Simulation summary

1. FeN (space group I4/mmm): r2SCAN N(E) within ~0.4 eV of EF 0.769 states/eV per atom, modulus of rigidity (Hill average) 72.55 GPa, Young's modulus E in the Hill approximation 193.7 GPa, maximum spin magnetic moment on a single atom 3.240 μ_B, ν_VRH 0.335, aggregate compressional wave velocity VP 6.699 km s⁻¹
2. L12 Ni3Sn (space group Pm-3m): LDA N(E) within ~0.4 eV of EF 0.811 states/eV per atom
3. La4SbSe3 (space group Pmmm, no. 47), Cl atom occupying a Se lattice site (site 2 of 2), 1 out of 12: HSE06 N(E) within ~0.4 eV of EF 0.461 states/eV per atom
4. TaPd14Cu (space group P4/mmm, no. 123), neutral Cu on the Pd site (site 3 of 5), 32 atoms/cell: r2SCAN+SOC N(E) within ~0.4 eV of EF 0.912 states/eV per atom
5. RuCuZn2 (space group C2/m, no. 12): r2SCAN+rVV10 N(E) within ~0.4 eV of EF 0.529 states/eV per atom
6. SrAg2GaSi (space group C2): PBEsol (remark: doubtful: it relaxed to a cell whose proportions differ from the given one's by over 8%) N(E) within ~0.4 eV of EF 0.400 states/eV per atom, maximum phonon frequency at Γ (simulation cell) 249.4 cm-1
7. L12 TiAl3 (space group Pm-3m), Hg substituting for Al, 1 in 24: r2SCAN+SOC N(E) within ~0.4 eV of EF 0.503 states/eV per atom
8. V5Cr (space group Cmmm, no. 65): LDA N(E) within ~0.4 eV of EF 1.386 states/eV per atom
9. Cu3NiTe4 (space group P-43m, no. 215), Br atom occupying a Te lattice site, 1 out of 16: HSE06 N(E) within ~0.4 eV of EF 0.457 states/eV per atom
10. dicalcium nitride (space group R-3m, no. 166): LDA N(E) within ~0.4 eV of EF 0.310 states/eV per atom
11. Y6AlGaN2 (space group Fm-3m): PBEsol N(E) within ~0.4 eV of EF 0.374 states/eV per atom
12. Ti3NbC3 (space group Cmcm, no. 63): PBEsol N(E) within ~0.4 eV of EF 0.380 states/eV per atom, modulus of rigidity (Hill average) 141.9 GPa, Young's modulus E in the Hill approximation 353.7 GPa, ν_VRH 0.246, aggregate compressional wave velocity VP 8.622 km s⁻¹, transverse wave speed cT in a polycrystalline solid 5.003 km s⁻¹
13. ZrNi4Ga (space group F-43m, no. 216), neutral Zr vacancy defect, 24 atoms/cell: HSE06 N(E) within ~0.4 eV of EF 0.523 states/eV per atom
14. arsenic monosulfide (space group C2/m, no. 12): OFR2 N(E) within ~0.4 eV of EF 0.104 states/eV per atom
15. Pd6Bi5AsSb2 (space group P1, no. 1), close dopant pair: HSE06 N(E) within ~0.4 eV of EF 0.367 states/eV per atom
16. Y3AgAl3Ge2 (space group P31m, no. 157): optPBE-vdW N(E) within ~0.4 eV of EF 0.419 states/eV per atom
17. Sr6RhPt (space group P-31c, no. 163), neutral native Pt interstitial, 32 atoms/cell: TM N(E) within ~0.4 eV of EF 0.608 states/eV per atom
18. Ti2V4MoWC4 (space group Cm, no. 8): PBEsol N(E) within ~0.4 eV of EF 0.601 states/eV per atom
19. LuAu2O4 (space group I4_1/a, no. 88): r2SCAN (remark: doubtful: the cells may be in different spin or electronic states, so their differences needn't come from the stated change) N(E) within ~0.4 eV of EF 0.533 states/eV per atom
20. Ta3NbV2C6 (space group P4mm, no. 99), Hf atom occupying a vanadium lattice site (site 1 of 2), 1 out of 8: r2SCAN+SOC N(E) within ~0.4 eV of EF 0.383 states/eV per atom
21. IrCo10Ni3 (space group P3m1, no. 156): PBEsol N(E) within ~0.4 eV of EF 1.069 states/eV per atom, spin polarization ratio near the Fermi energy -46.00 %, maximum spin magnetic moment on a single atom 1.768 μ_B
22. MgNi2In4 (space group R-3m, no. 166): HSE06 N(E) within ~0.4 eV of EF 0.381 states/eV per atom
23. LaInSc2Te2 (space group P4mm, no. 99): r2SCAN N(E) within ~0.4 eV of EF 0.869 states/eV per atom, maximum phonon frequency at Γ (simulation cell) 258.5 cm-1
24. Ta15Ru (space group Pm-3m), at 5 GPa: PBEsol N(E) within ~0.4 eV of EF 1.121 states/eV per atom
25. Ir2Si (space group Pnma, no. 62), Fe atom occupying a Si lattice site, 1 out of 8: PBEsol N(E) within ~0.4 eV of EF 0.548 states/eV per atom, spin polarization ratio near the Fermi energy 2.84 %, total spin moment ms of the cell 3.601 μ_B, maximum spin magnetic moment on a single atom 2.790 μ_B
26. Co4Ni (space group I4/m): LDA N(E) within ~0.4 eV of EF 1.254 states/eV per atom, spin polarization ratio near the Fermi energy -51.61 %, maximum spin magnetic moment on a single atom 1.618 μ_B
27. Ga2AlNAs2 (space group P3m1, no. 156): AM05 N(E) within ~0.4 eV of EF 0.089 states/eV per atom
28. Y2ScAs2 (space group P4/mbm, no. 127): PBEsol N(E) within ~0.4 eV of EF 0.744 states/eV per atom
29. HfW4VN6 (space group P3m1, no. 156): HSE06 (remark: not the ground state; doubtful) N(E) within ~0.4 eV of EF 0.449 states/eV per atom
30. Al3BP3Sb (space group Pmm2): r2SCAN N(E) within ~0.4 eV of EF 0.064 states/eV per atom
31. Ti3VC2N2 (space group P4/mmm): BLYP N(E) within ~0.4 eV of EF 0.463 states/eV per atom
32. Hf5NbPd2 (space group I4/mmm, no. 139): PBEsol N(E) within ~0.4 eV of EF 0.832 states/eV per atom, modulus of rigidity (Hill average) 49.74 GPa, Young's modulus E in the Hill approximation 133.8 GPa, maximum phonon frequency at Γ (simulation cell) 196.3 cm-1, ν_VRH 0.345, aggregate compressional wave velocity VP 3.998 km s⁻¹